Formula; Space group; Case; Functional; Remark; Electron effective mass m* [m_e]
K3Mg2H7; I4/mmm; -; r2SCAN; -; 0.72
monoclinic TbLiP4O12; C2/c, monoclinic; -; r2SCAN; -; 0.54
monoclinic C2H2N4O12; P21/c, monoclinic; -; r²SCAN+rVV10; -; 8.10
rhombohedral InScMgSiO6; R3, rhombohedral; -; vdW-DF-cx; -; 0.41
monoclinic TiRh2Ag2S6; C2/m, monoclinic; -; r2SCAN; -; 1.00
tetragonal InMg2AgTe4; I-42m, tetragonal; -; r²SCAN+rVV10; -; 0.18
ZrMoN2; P31m; -; HISS; doubtful; 0.55
triclinic C12H8FN3; P-1, triclinic; -; r²SCAN+rVV10; -; 3.10
triclinic C14H14N2O2S; P-1, triclinic; -; r²SCAN+rVV10; -; 2.40
monoclinic C2H8MnN2O4Te2; P21/c, monoclinic; under 8 GPa; rVV10; -; 0.64
PbSn2S2Se; Cmc21; -; mBJ; -; 0.31
cubic HfZrSr2O6; Fm-3m, cubic; in the unit cell of Sr2ZrTiO6; PBEsol; -; 0.45
triclinic C12H9BrCl2N2O4; P-1, triclinic; -; r²SCAN+rVV10; -; 16.00
CuC2N3; Pnma; -; GAM; doubtful; 0.67
Li2CoCrO4; P2/m; -; r²SCAN+U; -; 1.90
tetragonal MoTl2Br6; I4/m, tetragonal; -; r²SCAN+U+rVV10; -; 0.99
Ge2P2Te5; P-3m1; -; r2SCAN; doubtful: the gap is so narrow that the bands may be inverted; 0.05
tetragonal NaKCs6S4; I-42m, tetragonal; -; WC; -; 0.35
ZnInAsSe; R3m; -; MVS; -; 0.14
trigonal HgMg2Rb3Cl9; P-3m1, trigonal; -; r²SCAN+rVV10; -; 0.42
orthorhombic AuS2Br; C2221, orthorhombic; -; rev-vdW-DF2; -; 0.38
cubic TiAg3CsSe4; P-43m, cubic; -; r²SCAN+rVV10; -; 0.49
triclinic PdSn2TeS4Se; P1, triclinic; -; LDA; doubtful; 0.79
orthorhombic CaNiO5As; P212121, orthorhombic; -; r²SCAN+U; -; 0.85